formula & symmetry & case & method & remark & result & experiment \\
\hline
tetragonal Al3CuPt4 & I4/mmm, tetragonal & - & r²SCAN & - & distance to the convex hull 31 meV/atom; E_coh 5.58 eV atom⁻¹; N(EF) 0.19 per eV per atom; bare Sommerfeld coefficient 3.52 mJ/(mol K²); mass per unit volume 13.67 g cm⁻³; formation energy per atom including spin-orbit coupling -0.873 eV atom⁻¹ & - \\
tetragonal AlIr2Mo & P4/mmm, tetragonal & on the lattice of MoNi2Al & PBEsol+DMFT & - & Sommerfeld parameter γ 3.240 mJ/(mol K²) & - \\
monoclinic Ba4SiTeI2 & P2/m, monoclinic & - & r2SCAN+rVV10 & - & distance to the convex hull 15 meV/atom; E_coh 3.91 eV atom⁻¹; N(EF) 0.05 per eV per atom; bare Sommerfeld coefficient 0.88 mJ/(mol K²); mass per unit volume 4.56 g cm⁻³; formation energy per atom including spin-orbit coupling -1.515 eV atom⁻¹ & - \\
ZnWO4 & P2/c & - & r²SCAN & - & 50 K vibrational entropy 7.8 J/(mol K); 100 K vibrational entropy 30.0 J/(mol K); 200 K vibrational entropy 76.8 J/(mol K); 298 K vibrational entropy 117.0 J/(mol K); 600 K vibrational entropy 205.2 J/(mol K); 1000 K vibrational entropy 277.2 J/(mol K) & standard entropy = 129.7 J/(mol K) (monoclinic, 298 K) \\
monoclinic GaMg3Ca2 & Cm, monoclinic & - & r²SCAN & - & distance to the convex hull 77 meV/atom; E_coh 2.21 eV atom⁻¹; N(EF) 0.47 per eV per atom; bare Sommerfeld coefficient 6.66 mJ/(mol K²); mass per unit volume 2.28 g cm⁻³ & - \\
tetragonal Zn3CuTi12 & P4/mmm, tetragonal & - & r²SCAN & - & distance to the convex hull 48 meV/atom; E_coh 4.11 eV atom⁻¹; N(EF) 1.05 per eV per atom; bare Sommerfeld coefficient 39.5 mJ/(mol K²); mass per unit volume 5.41 g cm⁻³ & - \\
monoclinic Cu2NiMg8 & C2/m, monoclinic & - & r²SCAN & - & distance to the convex hull 68 meV/atom; E_coh 2.40 eV atom⁻¹; N(EF) 0.36 per eV per atom; bare Sommerfeld coefficient 9.3 mJ/(mol K²); mass per unit volume 3.16 g cm⁻³ & - \\
rhombohedral VTiN2 & R-3m, rhombohedral & 1 + 1 superlattice & PBEsol+DMFT & - & Sommerfeld parameter γ 8.476 mJ/(mol K²) & - \\
tetragonal CuPt3Ni2 & P4/mmm, tetragonal & - & r²SCAN & - & distance to the convex hull 6 meV/atom; E_coh 5.18 eV atom⁻¹; N(EF) 0.82 per eV per atom; bare Sommerfeld coefficient 11.52 mJ/(mol K²); mass per unit volume 16 g cm⁻³; formation energy per atom including spin-orbit coupling -0.132 eV atom⁻¹ & - \\
ZrTaVMoS8 & Pmm2 & - & PBEsol+DMFT & - & Sommerfeld parameter γ 41.14 mJ/(mol K²) & - \\
monoclinic BiY4AsTe2 & P2/m, monoclinic & - & r2SCAN+rVV10 & - & distance to the convex hull 29 meV/atom; E_coh 5.05 eV atom⁻¹; N(EF) 0.41 per eV per atom; bare Sommerfeld coefficient 7.76 mJ/(mol K²); mass per unit volume 6.54 g cm⁻³; formation energy per atom including spin-orbit coupling -1.542 eV atom⁻¹ & - \\
Y2PdZn & Fm-3m & - & r²SCAN & - & distance to the convex hull 31 meV/atom; E_coh 4.08 eV atom⁻¹; N(EF) 0.55 per eV per atom; bare Sommerfeld coefficient 5.16 mJ/(mol K²); mass per unit volume 6.60 g cm⁻³ & - \\
orthorhombic AlCu2La6 & Immm, orthorhombic & - & r²SCAN & - & distance to the convex hull 47 meV/atom; E_coh 4.03 eV atom⁻¹; N(EF) 1.22 per eV per atom; bare Sommerfeld coefficient 25.83 mJ/(mol K²); mass per unit volume 6.04 g cm⁻³ & - \\
tetragonal IrMo4Nb5 & P4/mmm, tetragonal & - & r²SCAN & - & distance to the convex hull 57 meV/atom; E_coh 6.39 eV atom⁻¹; N(EF) 0.54 per eV per atom; bare Sommerfeld coefficient 12.7 mJ/(mol K²); mass per unit volume 10.4 g cm⁻³; formation energy per atom including spin-orbit coupling -0.208 eV atom⁻¹ & - \\
CuAu-I ordered GaInAs2 & P-4m2, tetragonal & - & r2SCAN+rVV10 & - & heat capacity Cv at 50 K 32.0 J/(mol K); heat capacity Cv at 100 K 63.6 J/(mol K); heat capacity Cv at 200 K 87.6 J/(mol K); heat capacity Cv at 298 K 94.0 J/(mol K); heat capacity Cv at 600 K 98.4 J/(mol K); heat capacity Cv at 1000 K 99.2 J/(mol K) & - \\
spinel zinc indate (ZnIn2O4) & Fd-3m, cubic & element: Zn & r2SCAN, harmonic, at constant volume & - & harmonic heat capacity at 298 K by r2SCAN 140.0 J/(mol K) & - \\
hexagonal NbCuSe2 & P63mc, hexagonal & - & r²SCAN & - & distance to the convex hull 65 meV/atom; E_coh 4.55 eV atom⁻¹; N(EF) 0.03 per eV per atom; bare Sommerfeld coefficient 0.28 mJ/(mol K²); mass per unit volume 6.92 g cm⁻³ & - \\
monoclinic AgIrBa4 & C2/c, monoclinic & - & r²SCAN & - & distance to the convex hull 57 meV/atom; E_coh 3.21 eV atom⁻¹; N(EF) 0.39 per eV per atom; bare Sommerfeld coefficient 5.52 mJ/(mol K²); mass per unit volume 5.79 g cm⁻³; formation energy per atom including spin-orbit coupling -0.166 eV atom⁻¹ & - \\
Ti6CoNi & I4/mmm & - & r²SCAN & - & distance to the convex hull 42 meV/atom; E_coh 4.85 eV atom⁻¹; N(EF) 0.85 per eV per atom; bare Sommerfeld coefficient 16.08 mJ/(mol K²); mass per unit volume 5.53 g cm⁻³ & - \\
orthorhombic HgAu3V10Nb2 & Pmmm, orthorhombic & double counting: fixed, bands: r2scan, kelvin: 600 & r2SCAN+DMFT at 600 K with a fixed double counting & - & magnetic-ion contribution to the states at the poorer edge of the DMFT gap (0 if there is no gap or a wide band sets it) 0.00 %; electronic heat capacity coefficient by DMFT 123 mJ/(mol K²) & - \\
amorphous Si0.68Al0.19Zr0.13Ox & - & - & r2SCAN+rVV10 & a learned potential made the glass; the cells have voids & S_vib at T = 300 K 1.80 k_B per atom; zero-point energy 97.2 meV/atom & - \\
monoclinic PuPa2Sr3As6 & C2/m, monoclinic & - & r2SCAN+rVV10 & - & distance to the convex hull 11 meV/atom; E_coh 4.87 eV atom⁻¹; N(EF) 0.59 per eV per atom; bare Sommerfeld coefficient 16.7 mJ/(mol K²); mass per unit volume 7.06 g cm⁻³; formation energy per atom including spin-orbit coupling -1.412 eV atom⁻¹ & - \\
NbVSe4 & C2/m & - & PBEsol+DMFT & - & Sommerfeld parameter γ 33.162 mJ/(mol K²) & - \\
monoclinic Ba(BrO3)2 (barium bromate) & C2/c, monoclinic & - & r²SCAN & - & heat capacity Cv at 50 K 55.8 J/(mol K); heat capacity Cv at 100 K 102.6 J/(mol K); heat capacity Cv at 200 K 148.5 J/(mol K); heat capacity Cv at 298 K 174.6 J/(mol K); heat capacity Cv at 600 K 207.0 J/(mol K); heat capacity Cv at 1000 K 217.8 J/(mol K) & - \\